Computed values

## Al3Ga2N3Sb2 [No. 160]
SevenNet-l3i5 (machine-learned potential) results
cell volume V (hexagonal axes): 508.7 Å³
number of atoms in the cell: 30

## Mg2CoO4 [No. 227]
r²SCAN results
cell volume V (56 atoms): 575.1 Å³